{"formula": "cubic boron arsenide", "sg": "F-43m, No. 216", "case": "reaction: release_As", "xc": "the RPA on a reaction (on r2SCAN's orbitals, with some energies from r2SCAN)", "remark": "from its rivals", "RPA reaction energy for release of solid As [eV per As atom]": 0.13}